rhombohedral Sc2Ni17C3 (R-3m) was studied in r2SCAN, where its energy above hull equals 82 meV/atom, its cohesive energy equals 5.07 eV/atom, its states at Fermi level equals 0.77 per eV per atom, its unenhanced Sommerfeld coefficient equals 39.8 mJ/(mol K²) and its density equals 7.65 g/cm³. Hf3Mn2Fe7 (R-3m) was studied in r2SCAN, where its energy above hull equals 91 meV/atom, its cohesive energy equals 4.95 eV/atom, its states at Fermi level equals 0.68 per eV per atom, its unenhanced Sommerfeld coefficient equals 19.1 mJ/(mol K²), its density equals 10.13 g/cm³ and its formation energy with spin-orbit coupling equals -0.104 eV/atom. La5PS4 (I4/mmm) was studied in r²SCAN+rVV10, where its energy above hull equals 10 meV/atom, its cohesive energy equals 6.06 eV/atom, its states at Fermi level equals 0.46 per eV per atom, its unenhanced Sommerfeld coefficient equals 10.8 mJ/(mol K²) and its density equals 5.51 g/cm³. Within r2SCAN, orthorhombic La2Pd3Ag (Pnma) is found to have an energy above hull of 32 meV/atom, a cohesive energy of 4.55 eV/atom, a states at Fermi level of 0.54 per eV per atom, an unenhanced Sommerfeld coefficient of 7.62 mJ/(mol K²) and a density of 8.85 g/cm³. Within r²SCAN+rVV10, cubic Sr4P3 (I-43d) is found to have an energy above hull of 55 meV/atom, a cohesive energy of 3.87 eV/atom, a states at Fermi level of 0.93 per eV per atom, an unenhanced Sommerfeld coefficient of 15.33 mJ/(mol K²) and a density of 3.76 g/cm³. Within r²SCAN+rVV10, monoclinic Ba2VSe5 (Cm) is found to have an energy above hull of 105 meV/atom, a cohesive energy of 4.30 eV/atom, a states at Fermi level of 0.22 per eV per atom, an unenhanced Sommerfeld coefficient of 4.24 mJ/(mol K²) and a density of 5.02 g/cm³. Within r2SCAN, tetragonal Hf3CoRu2 (P4/mmm) is found to have an energy above hull of 17 meV/atom, a cohesive energy of 6.76 eV/atom, a states at Fermi level of 0.38 per eV per atom, an unenhanced Sommerfeld coefficient of 5.40 mJ/(mol K²), a density of 13.3 g/cm³ and a formation energy with spin-orbit coupling of -0.707 eV/atom. Zr3IrS (Cmcm) was studied in r2SCAN, where its energy above hull equals 10 meV/atom, its cohesive energy equals 6.62 eV/atom, its states at Fermi level equals 0.39 per eV per atom, its unenhanced Sommerfeld coefficient equals 4.65 mJ/(mol K²), its density equals 8.37 g/cm³ and its formation energy with spin-orbit coupling equals -1.192 eV/atom.